First-principles data

| formula | space group | case | method | remark | result |
|---|---|---|---|---|---|
| (001) intermetallic Hf<sub>5</sub>Ru<sub>6</sub>Sn surface | Immm, No. 71 | film thickness 6.8 Å | hybrid DFT (HSE06) | - | electronic density of states near the Fermi level (within about 0.2 eV) 0.480 states/eV per atom |
| scandium platinum arsenide ScPt<sub>5</sub>As | P4/mmm, No. 123 | - | DFT (r2SCAN) | - | electronic density of states near the Fermi level (within about 0.2 eV) 0.206 states/eV per atom; isotropic shear modulus μ (Hill approximation) 76.74 GPa; Young's modulus (Voigt–Reuss–Hill average) 204.9 GPa; C<sub>11</sub> 296.3 GPa; C<sub>12</sub> 172.6 GPa; C<sub>13</sub> 159.1 GPa |
| rock-salt HfN | Fm-3m | +1% biaxial strain in the (111) plane | hybrid DFT (HSE06) | - | electronic density of states near the Fermi level (within about 0.2 eV) 0.265 states/eV per atom; average Fermi velocity 12.26 10⁵ m/s; strain energy E<sub>s</sub> 3.215 meV per atom; average in-plane stress (σ<sub>xx</sub> + σ<sub>yy</sub>)/2 (tensile > 0) 4.642 GPa |
| CGeSn<sub>2</sub> | P6<sub>3</sub>mc, No. 186 | - | DFT (LDA) | - | electronic density of states near the Fermi level (within about 0.2 eV) 0.158 states/eV per atom |
| Ta2Nb2CN | P3m1 | - | BEEF-vdW | - | electronic density of states near the Fermi level (within about 0.2 eV) 0.401 states/eV per atom |
| gallium iron nitride Ga<sub>4</sub>Fe<sub>4</sub>N | I4/mmm, No. 139 | - | hybrid DFT (HSE06) | doubtful | electronic density of states near the Fermi level (within about 0.2 eV) 0.163 states/eV per atom; spin polarization ratio near the Fermi energy 19.18 %; highest spin magnetic moment among all atomic sites 2.760 μB |
| scandium cobalt boride ScCo<sub>3</sub>B | Pm-3m, No. 221 | - | DFT-PBEsol | - | electronic density of states near the Fermi level (within about 0.2 eV) 0.468 states/eV per atom; spin polarization ratio near the Fermi energy -60.07 %; isotropic shear modulus μ (Hill approximation) 110.9 GPa; Young's modulus (Voigt–Reuss–Hill average) 281.6 GPa; C<sub>11</sub> 433.4 GPa; C<sub>12</sub> 89.31 GPa |
| tungsten digermanide (WGe<sub>2</sub>) | I4/mmm, No. 139 | [100] axis strained uniaxially by -0.75% | BEEF-vdW | - | electronic density of states near the Fermi level (within about 0.2 eV) 0.308 states/eV per atom; average Fermi velocity 4.513 10⁵ m/s; strain energy E<sub>s</sub> 0.759 meV per atom; uniaxial normal stress (compression negative) -1.969 GPa |
| Fe2CoGe | P4/mmm | +1% biaxial strain in the (100) plane, other dimensions held | BEEF-vdW | - | electronic density of states near the Fermi level (within about 0.2 eV) 0.910 states/eV per atom; average Fermi velocity 2.091 10⁵ m/s; spin polarization ratio near the Fermi energy -60.82 %; highest spin magnetic moment among all atomic sites 2.407 μB; strain energy E<sub>s</sub> 2.606 meV per atom; average in-plane stress (σ<sub>xx</sub> + σ<sub>yy</sub>)/2 (tensile > 0) 3.443 GPa |
| (11-20) intermetallic CoPt<sub>2</sub>Pd surface | R-3m, No. 166 | film thickness 5.4 Å | DFT-PBEsol | - | electronic density of states near the Fermi level (within about 0.2 eV) 1.392 states/eV per atom; spin polarization ratio near the Fermi energy -21.51 %; highest spin magnetic moment among all atomic sites 2.142 μB |
| CuCo3Ni2 | Amm2 | - | hybrid DFT (HSE06) | - | electronic density of states near the Fermi level (within about 0.2 eV) 0.288 states/eV per atom; spin polarization ratio near the Fermi energy -26.42 %; highest spin magnetic moment among all atomic sites 2.169 μB |
| hafnium iron platinum silicide HfFePtSi<sub>2</sub> | I-4m2, No. 119 | with the lattice vectors of HfFeNiSi<sub>2</sub> | r²SCAN-L | - | electronic density of states near the Fermi level (within about 0.2 eV) 0.388 states/eV per atom |
| (110) intermetallic Mg<sub>3</sub>PtAu<sub>2</sub> surface | P4/mmm, No. 123 | film thickness 4.5 Å | DFT (r2SCAN) | doubtful | electronic density of states near the Fermi level (within about 0.2 eV) 0.479 states/eV per atom |
| intermetallic WAl<sub>5</sub> | R32, No. 155 | [1-100] axis strained uniaxially by +1.2% | hybrid DFT (HSE06) | - | electronic density of states near the Fermi level (within about 0.2 eV) 0.254 states/eV per atom; strain energy E<sub>s</sub> 1.300 meV per atom; uniaxial normal stress (compression negative) 2.190 GPa |
| VAg | P4/nmm | at 16 GPa | DFT-PBEsol | - | electronic density of states near the Fermi level (within about 0.2 eV) 0.962 states/eV per atom; average Fermi velocity 3.162 10⁵ m/s |
| AsGa<sub>2</sub>InSb<sub>2</sub> | P3m1, No. 156 | ε<sub>biax</sub> = -3% in the (10-10) plane | vdW-DF-cx | - | electronic density of states near the Fermi level (within about 0.2 eV) 0.069 states/eV per atom |
| intermetallic MgMoRuIr | F-43m, No. 216 | - | PBEsol+SOC | - | electronic density of states near the Fermi level (within about 0.2 eV) 1.225 states/eV per atom |
| Sr3InO | Pm-3m | on the lattice of Ba3InO | hybrid DFT (HSE06) | - | electronic density of states near the Fermi level (within about 0.2 eV) 0.641 states/eV per atom |
| ThCr2Si2-type As<sub>2</sub>BaPd<sub>2</sub> | - | - | HSE12s | - | electronic density of states near the Fermi level (within about 0.2 eV) 0.359 states/eV per atom |
| (10-10) intermetallic Pt<sub>2</sub>Ag surface | P-3m1, No. 164 | film thickness 11.9 Å | hybrid DFT (HSE06) | - | electronic density of states near the Fermi level (within about 0.2 eV) 0.608 states/eV per atom |
| titanium aluminum carbide Ti<sub>3</sub>AlC | Pm-3m, No. 221 | [110] axis strained uniaxially by +1.5% | hybrid DFT (HSE06) | - | electronic density of states near the Fermi level (within about 0.2 eV) 0.437 states/eV per atom; strain energy E<sub>s</sub> 2.584 meV per atom; uniaxial normal stress (compression negative) 3.839 GPa |
| intermetallic MnCuZn<sub>6</sub> | P4/mmm, No. 123 | - | mTASK | - | electronic density of states near the Fermi level (within about 0.2 eV) 0.227 states/eV per atom; spin polarization ratio near the Fermi energy -20.60 %; highest spin magnetic moment among all atomic sites 4.074 μB |
| S<sub>2</sub>Se<sub>4</sub>TiW<sub>2</sub> | P3m1, No. 156 | [11-20] axis strained uniaxially by -2.4% | DFT (LDA) | - | electronic density of states near the Fermi level (within about 0.2 eV) 0.236 states/eV per atom |
| Sr2NiAl2Ga | P-6m2 | - | BLYP | - | electronic density of states near the Fermi level (within about 0.2 eV) 0.749 states/eV per atom; isotropic shear modulus μ (Hill approximation) 22.20 GPa; Young's modulus (Voigt–Reuss–Hill average) 56.88 GPa; C<sub>11</sub> 86.11 GPa; C<sub>12</sub> 38.04 GPa; C<sub>13</sub> 25.94 GPa |
| Nb3Cr2 | P4/mmm | on the lattice of W3Cr2 | SCAN | - | electronic density of states near the Fermi level (within about 0.2 eV) 0.798 states/eV per atom |
| intermetallic Mg<sub>2</sub>CoZn<sub>2</sub>Ag | C2/m, No. 12 | - | DFT (LDA) | - | electronic density of states near the Fermi level (within about 0.2 eV) 0.440 states/eV per atom |
| Ge2SSeTe2 | P3m1 | - | BEEF-vdW | - | electronic density of states near the Fermi level (within about 0.2 eV) 0.763 states/eV per atom |
| intermetallic IrCo<sub>2</sub>Al | P4/mmm, No. 123 | - | r²SCAN+rVV10 | - | electronic density of states near the Fermi level (within about 0.2 eV) 1.098 states/eV per atom; average Fermi velocity 2.763 10⁵ m/s |
| intermetallic TaNi<sub>3</sub> | P6<sub>3</sub>/mmc, No. 194 | - | DFT-PBEsol | - | electronic density of states near the Fermi level (within about 0.2 eV) 0.509 states/eV per atom |
| MoNi5 | Cmmm | - | hybrid DFT (HSE06) | - | electronic density of states near the Fermi level (within about 0.2 eV) 0.452 states/eV per atom |
| LaNSbZn | R3m, No. 160 | with the lattice vectors of LaZnAsN | DFT-PBEsol | - | electronic density of states near the Fermi level (within about 0.2 eV) 0.666 states/eV per atom; average Fermi velocity 3.307 10⁵ m/s; orientationally averaged unscreened plasma frequency 3.754 eV; Drude ħω_p (ab-plane component) 4.215 eV; free-carrier plasma energy in the c direction 2.596 eV; ρ<sub>0λ</sub> averaged over transport directions 16.51 10⁻¹⁶ Ω m² |
| C<sub>2</sub>InSZr<sub>4</sub> | P-6m2, No. 187 | - | mBEEF | - | electronic density of states near the Fermi level (within about 0.2 eV) 0.221 states/eV per atom |